{"formula": "BaAg2TlSe4", "sg": "I-42m", "xc": "PET-OMAD-S (machine-learned potential)", "volume of the unit cell (Z = 2) [Å³]": 428.6}
{"formula": "Zn4SeS3", "sg": "P-43m", "xc": "GGA-PBE", "volume of the unit cell [Å³]": 167.4, "number of formula units Z": 1}
{"formula": "double perovskite cesium sodium bismuth chloride", "xc": "PET-OMat-S+D3(BJ) (machine-learned potential)", "volume of the unit cell [Å³]": 1284, "number of formula units Z": 4}
{"formula": "ZrHfSi", "sg": "P4/nmm", "xc": "r2SCAN meta-GGA", "volume of the unit cell (6 atoms) [Å³]": 114.9, "volume per atom [Å³]": 19.15}
{"formula": "bismuth antimonide (BiSb)", "sg": "P21/m", "xc": "GGA-PBEsol", "volume of the unit cell [Å³]": 129.6, "number of formula units Z": 2}
{"formula": "Ge3Si3N8", "sg": "C2", "xc": "r2SCAN meta-GGA", "volume of the unit cell [Å³]": 291.0, "number of formula units Z": 2}
{"formula": "AlCuSSe", "sg": "Cc", "xc": "SevenNet-0 (machine-learned potential)", "volume of the unit cell (Z = 4) [Å³]": 325.8}
{"formula": "cubic antiperovskite SnSr3O", "xc": "r2SCAN meta-GGA", "volume of the unit cell (5 atoms) [Å³]": 136.3}
{"formula": "PaLi2Rb2Te4", "sg": "C2/m", "xc": "r2SCAN+rVV10", "volume of the unit cell (Z = 2) [Å³]": 605.9}
{"formula": "MgLaPdSi2", "sg": "I-4m2", "xc": "MACE-MPA-0 (machine-learned potential)", "volume of the unit cell [Å³]": 194.5, "number of atoms in the cell": 10}
{"formula": "beta-gallia", "xc": "GGA-PBEsol", "volume of the unit cell (20 atoms) [Å³]": 211.4}
{"formula": "RbIrS2", "sg": "R-3m", "xc": "HSE06 hybrid DFT", "volume of the unit cell (hexagonal axes) [Å³]": 251.2, "number of atoms in the cell": 12}
{"formula": "Zn5Pd5Zr2", "sg": "Cm", "xc": "PET-OMat-S (machine-learned potential)", "volume of the unit cell (24 atoms) [Å³]": 393.8}
{"formula": "Sr3CaGe2O8", "sg": "Amm2", "xc": "rigid-ion Morse (force field)", "volume of the unit cell [Å³]": 358.3, "number of formula units Z": 2}
{"formula": "eta-Sn4Au", "sg": "Ccce", "xc": "MACE-MPA-0 (machine-learned potential)", "volume of the unit cell (20 atoms) [Å³]": 524.1, "volume per atom [Å³]": 26.20}
{"formula": "InBi3Te6", "sg": "R3m", "xc": "PET-OMAD-S+D3(BJ) (machine-learned potential)", "volume of the unit cell (hexagonal axes, Z = 3) [Å³]": 919.2, "volume per atom [Å³]": 30.64}
{"formula": "TaMo2SiC4", "sg": "P3m1", "xc": "r2SCAN meta-GGA", "volume of the unit cell (Z = 1) [Å³]": 98.17, "volume per atom [Å³]": 12.27}
{"formula": "BiZr3", "sg": "P21/m", "xc": "r2SCAN meta-GGA", "volume of the unit cell (Z = 2) [Å³]": 193.0}
{"formula": "Nb2Cr2Co2O9", "sg": "Cc", "xc": "PBE+U", "volume of the unit cell (60 atoms) [Å³]": 699.6}
{"formula": "FeMnF6", "sg": "C2/c", "xc": "HSE06 hybrid DFT", "volume of the unit cell [Å³]": 875.5, "number of atoms in the cell": 64, "volume per atom [Å³]": 13.68}
{"formula": "SBrF6B", "sg": "P1", "xc": "r2SCAN+D4", "volume of the unit cell (Z = 1) [Å³]": 149.1}
{"formula": "ScPbS2", "sg": "R-3m", "xc": "r2SCAN meta-GGA", "volume of the unit cell (hexagonal axes, 12 atoms) [Å³]": 276.0, "volume per atom [Å³]": 23.00}
{"formula": "NiPt2W3", "sg": "P4/mmm", "xc": "r2SCAN+rVV10", "volume of the unit cell [Å³]": 86.45, "number of formula units Z": 1}
{"formula": "TiMoSi2", "sg": "Pmm2", "xc": "PET-MAD-S 1.6 (machine-learned potential)", "volume of the unit cell [Å³]": 58.04, "number of atoms in the cell": 4}